{"formula": "YSiO", "sg": "#166", "xc": "PBEsol", "optical constant k at λ = 193 nm": 1.972}